r2SCAN + spin-orbit coupling run on CaGa2As2 (R-3m), electrons (remark: The undoped crystal's own electrons and holes change the coefficient by 10 μV/K or more up to 10¹⁸ per cm³ at 300 K, up to 10¹⁹ at 600 K and up to 10¹⁹ at 900 K, and the second set's often at heavier doping and lower temperature too. Those values hang on the gap, and on giving electrons and holes the same relaxation time. r2SCAN usually makes a gap too narrow. HSE06 gives these bands a gap of 0.38 eV) finished: maximum power factor divided by relaxation time at 300 K = 16 ×10¹⁰ W/(m K² s), maximum power factor divided by relaxation time at 600 K = 45 ×10¹⁰ W/(m K² s), maximum power factor divided by relaxation time at 900 K = 80 ×10¹⁰ W/(m K² s)
r2SCAN + spin-orbit coupling run on monoclinic InTeS (P2₁/c, No. 14), conduction electrons (remark: The undoped crystal's own electrons and holes change the coefficient by 10 μV/K or more up to 10¹⁹ per cm³ at 300 K, up to 10²⁰ at 600 K and up to 10²⁰ at 900 K, and the second set's often at heavier doping and lower temperature too. Those values, of which some even have their sign reversed, hang on the gap, and on giving electrons and holes the same relaxation time. r2SCAN usually makes a gap too narrow. HSE06 gives these bands a gap of 0.46 eV) finished: peak relaxation-time-normalized power factor at 300 K with S at least 100 μV K⁻¹ in absolute value = 4.1 ×10¹⁰ W/(m K² s), peak relaxation-time-normalized power factor at 900 K with S at least 100 μV K⁻¹ in absolute value = 21 ×10¹⁰ W/(m K² s)
r2SCAN + spin-orbit coupling run on PbFCl-type neodymium oxychloride, conduction electrons finished: maximum power factor divided by relaxation time at 300 K = 3.5 ×10¹⁰ W/(m K² s), maximum power factor divided by relaxation time at 600 K = 22 ×10¹⁰ W/(m K² s), maximum power factor divided by relaxation time at 900 K = 40 ×10¹⁰ W/(m K² s)
r2SCAN + spin-orbit coupling run on triclinic Ga₂ZnTe₃Se (P1, No. 1), conduction electrons finished: peak relaxation-time-normalized power factor at 300 K with S at least 100 μV K⁻¹ in absolute value = 2.1 ×10¹⁰ W/(m K² s), peak relaxation-time-normalized power factor at 600 K with S at least 100 μV K⁻¹ in absolute value = 25 ×10¹⁰ W/(m K² s)